Simulation summary

## NaSm3SiS7 [P63, hexagonal]
HSE06 results
cell volume V (24 atoms): 509.3 Å³
volume per atom: 21.22 Å³

## Na2H6SeSO10 [P1, triclinic]
r²SCAN results
volume of the conventional unit cell (20 atoms): 221.7 Å³
volume per atom: 11.08 Å³

## MnP-type palladium monogermanide
r²SCAN results
volume of the conventional unit cell: 129.1 Å³
number of atoms in the cell: 8

## SrCa2Zn2 [Cmmm, orthorhombic]
PBEsol+U results
unit cell volume: 305.0 Å³
number of atoms in the cell: 10
volume per atom: 30.50 Å³

## Sc5Bi3SbTe [Cm, monoclinic]
r²SCAN results
conventional cell volume: 530.6 Å³
number of formula units Z: 2
volume per atom: 26.53 Å³

## Sr2(PO4)Cl [Pbcm, orthorhombic]
r²SCAN results
volume of the conventional unit cell (Z = 4): 534.1 Å³

## alpha-cristobalite SiO2 [P41212]
Vashishta (force field) results
unit cell volume (Z = 4): 162.5 Å³

## Sn2Cd3SeTe4 [I4/mmm]
PET-OMAD-S (machine-learned potential) results
conventional cell volume: 551.4 Å³
number of atoms in the cell: 20